Calculated properties

Task: estimate the r²SCAN+rVV10 result for Li2 Pa1 Se4 Tl2 in C2/m.
Answer: volume of the unit cell 467.6 Å³, number of formula units Z 2 and volume per atom 25.98 Å³

Q: What does GGA-PBE give for TiN (titanium nitride) in P6<sub>3</sub>/mmc?
A: The volume of the unit cell is 38.67 Å³, the number of atoms in the cell is 4 and the volume per atom is 9.668 Å³.

Q: What does GGA-PBE give for LuAlO<sub>3</sub> (LuAP) in P6<sub>3</sub>/mmc?
A: The volume of the unit cell (10 atoms) is 116.0 Å³.

Task: estimate the GGA-PBE result for Ce1 P2 S7 Tl2 in P2<sub>1</sub>/c.
Answer: volume of the unit cell (48 atoms) 1350 Å³

Task: estimate the r²SCAN result for Zn2TiGeN4 in Pc.
Answer: volume of the unit cell 187.0 Å³ and number of atoms in the cell 16

Q: What does r²SCAN+rVV10 give for Ag2PoSe3 in C2/c?
A: The volume of the unit cell is 556.6 Å³ and the number of formula units Z is 4.

Task: estimate the r²SCAN+rVV10 result for Bi2 Hf2 Ir1 Rh1 in P-4m2.
Answer: volume of the unit cell 129.5 Å³ and number of atoms in the cell 6

Task: estimate the HSE result for In3 S6 Sc1 in I4<sub>1</sub>/amd.
Answer: volume of the unit cell 1894 Å³, number of atoms in the cell 80 and volume per atom 23.68 Å³

Task: estimate the r²SCAN+rVV10 result for Ba1 Ca1 Te2 in R-3m.
Answer: volume of the unit cell (hexagonal axes) 447.5 Å³ and number of formula units Z 3

Task: estimate the rev-vdW-DF2 result for Br6 Cu2 Hf1 in C2/m.
Answer: volume of the unit cell 498.8 Å³ and number of atoms in the cell 18

Q: What does HSEsol give for Cd8 Mg7 Se8 Te8 Zn1 in P1?
A: The volume of the unit cell (32 atoms) is 950.7 Å³.

Task: estimate the GGA-PBEsol result for As1 Au2 Ca4 P1 in P2/m.
Answer: volume of the unit cell 206.8 Å³ and number of formula units Z 1

Task: estimate the r²SCAN result for Ca1 Ge1 P2 S6 in P2<sub>1</sub>.
Answer: volume of the unit cell (Z = 2) 453.4 Å³

Q: What does GGA-PBE give for CsCl-type CoFe?
A: The volume of the unit cell is 23.03 Å³, the number of atoms in the cell is 2 and the volume per atom is 11.52 Å³.

Task: estimate the LAK result for Ag1 Cs1 Te1 in P6<sub>3</sub>/mmc.
Answer: volume of the unit cell 239.6 Å³ and number of atoms in the cell 6

Task: estimate the PET-OMat-S (machine-learned potential) result for Ag1 Co7 O8 in R-3m (remark: doubtful: it relaxed to a cell whose proportions differ from the given one's by over 8%).
Answer: volume of the unit cell (hexagonal axes) 484.4 Å³ and number of atoms in the cell 48

Q: What does r²SCAN give for Cr1 Pt6 Ta1 in P-6m2?
A: The volume of the unit cell (8 atoms) is 122.2 Å³.

Q: What does r²SCAN give for Sc2 Se1 Te2 in Immm?
A: The volume of the unit cell is 282.1 Å³ and the number of atoms in the cell is 10.

Task: estimate the r²SCAN result for ZrAl<sub>2</sub> (zirconium dialuminide) in P6/mmm.
Answer: volume of the unit cell 53.80 Å³, number of atoms in the cell 3 and volume per atom 17.93 Å³

Task: estimate the TM result for antiperovskite Mg<sub>3</sub>NAs.
Answer: volume of the unit cell 73.62 Å³, number of formula units Z 1 and volume per atom 14.72 Å³

Task: estimate the PET-OMat-S+D3(BJ) (machine-learned potential) result for Ga2 Se1 Te1 in R3m.
Answer: volume of the unit cell (hexagonal axes, 12 atoms) 323.8 Å³

Q: What does r²SCAN+SOC give for Ba1 Ga4 in I4/mmm?
A: The volume of the unit cell (Z = 2) is 223.6 Å³ and the volume per atom is 22.36 Å³.

Task: estimate the PET-OMat-S (machine-learned potential) result for Ag4 As1 Sb1 in P4mm.
Answer: volume of the unit cell 122.5 Å³ and number of atoms in the cell 6

Task: estimate the GGA-PBE result for ScTaO4 in P-4m2.
Answer: volume of the unit cell (Z = 1) 64.81 Å³ and volume per atom 10.80 Å³